Simulation summary

With HSE06, we obtain for Sr₂CaSe₃ (#63) a unit cell volume of 708.2 Å³ and a number of formula units Z of 4.
Calculations on CaSrNb₂O₆ (#123) with MACE-MPA-0 (machine-learned potential) yield a unit cell volume of 133.7 Å³ and a number of formula units Z of 1.